DFT results

| Formula | Space group | Theory | Result |
|---|---|---|---|
| Zr2TaNb2N5 | Imm2 | r2SCAN meta-GGA | volume of the unit cell 224.9 Å³; number of atoms in the cell 20 |
| ordered In0.125Al0.875As0.625Sb0.375 | R3m, rhombohedral | DFT (PBEsol) | volume of the unit cell (hexagonal axes, 48 atoms) 1237 Å³; volume per atom 25.77 Å³ |
| AgCs2As | Cmcm, orthorhombic | PET-MAD-S 1.6 (machine-learned potential) | volume of the unit cell 590.5 Å³; number of atoms in the cell 16; volume per atom 36.90 Å³ |
| Zn3Si2GeC3S3 | P31m, trigonal | PET-OMat-S (machine-learned potential) | volume of the unit cell (Z = 1) 176.2 Å³; volume per atom 14.68 Å³ |
| CdSc3O | Pm-3m, cubic | r2SCAN+rVV10 | volume of the unit cell 85.80 Å³; number of formula units Z 1 |
| AgMnF6 | R-3, rhombohedral | r2SCAN meta-GGA | volume of the unit cell (hexagonal axes) 301.1 Å³; number of atoms in the cell 24; volume per atom 12.55 Å³ |
| CuPt-ordered Ga0.5Al0.5As | - | PET-MAD-S 1.6 (machine-learned potential) | volume of the unit cell (hexagonal axes, 12 atoms) 274.4 Å³; volume per atom 22.87 Å³ |
| ordered Cs0.5K0.5NaS | P4mm, tetragonal | PET-OMat-S (machine-learned potential) | volume of the unit cell (6 atoms) 174.9 Å³; volume per atom 29.15 Å³ |
| Sc3GaBAl3N8 | Pm | DFT (PBEsol) | volume of the unit cell 182.1 Å³; number of formula units Z 1; volume per atom 11.38 Å³ |
| BiIn2Ni2 | P3m1, trigonal | PET-OMat-S (machine-learned potential) | volume of the unit cell (Z = 2) 199.2 Å³; volume per atom 19.92 Å³ |
| BeS | P4/nmm, tetragonal | HSE06+D3 | volume of the unit cell (Z = 2) 64.00 Å³ |
| Al5InAsSb5 | P3m1, trigonal | TM | volume of the unit cell 345.5 Å³; number of formula units Z 1 |
| SnCSi | P3m1, trigonal | DFT (PBE) | volume of the unit cell (Z = 4) 227.8 Å³; volume per atom 18.99 Å³ |
| AlNi3Ca2Ge4 | P-4m2, tetragonal | r2SCAN meta-GGA | volume of the unit cell 167.3 Å³; number of formula units Z 1; volume per atom 16.73 Å³ |
| NiTh | Pnma, orthorhombic | r2SCAN meta-GGA | volume of the unit cell 344.7 Å³; number of formula units Z 8 |
| K2AuInI6 | P4/mmm | DFT (PBE) | volume of the unit cell (10 atoms) 421.2 Å³ |
| Al4Ga2N5P | P3m1, trigonal | revTPSS | volume of the unit cell (Z = 1) 145.6 Å³; volume per atom 12.13 Å³ |
| cubic Laves phase Al2La | Fd-3m, cubic | revTPSS | volume of the unit cell 527.0 Å³; number of formula units Z 8 |
| IrB | P63/mmc, hexagonal | PET-OMAD-S (machine-learned potential) | volume of the unit cell (Z = 2) 41.19 Å³ |
| Sr2CuReO6 | C2/m | r2SCAN meta-GGA | volume of the unit cell (Z = 2) 251.2 Å³ |
| ZnSn3O4 | P4mm | rVV10 | volume of the unit cell 144.8 Å³; number of atoms in the cell 8 |
| rock-salt InP | Fm-3m, cubic | DFT-LDA | volume of the unit cell (Z = 4) 160.2 Å³ |
| Be2MoTa2 | P4/mbm, tetragonal | r2SCAN meta-GGA | volume of the unit cell (Z = 2) 134.2 Å³ |
| CaPbSb4O12 | P-31m, trigonal | PET-MAD-S 1.6 (machine-learned potential) | volume of the unit cell (Z = 1) 254.4 Å³; volume per atom 14.13 Å³ |
| C18H48GeSi4 | R3, rhombohedral | r2SCAN+rVV10 | volume of the unit cell (hexagonal axes, Z = 3) 1870 Å³ |
| AlCr2VB4 | Pmmm, orthorhombic | HSE06 hybrid DFT | volume of the unit cell (Z = 1) 68.54 Å³ |
| Cu2MgSiS4 | Pmn21 | rev-vdW-DF2 | volume of the unit cell (16 atoms) 301.0 Å³ |
| Fe2KSe3 | Cmcm, orthorhombic | DFT (PBEsol) | volume of the unit cell (24 atoms) 520.0 Å³ |
| Ba2ICl3 | P-4m2, tetragonal | r2SCAN+rVV10 | volume of the unit cell 216.4 Å³; number of formula units Z 1 |
| ZrGaAl2 | I4/mmm | DFT-LDA | volume of the unit cell (Z = 2) 134.0 Å³ |
| ZrHfC2 | Cm, monoclinic | DFT (PBE) | volume of the unit cell 307.3 Å³; number of formula units Z 6 |
| B3 AlP | - | RPBE | volume of the unit cell (8 atoms) 170.1 Å³ |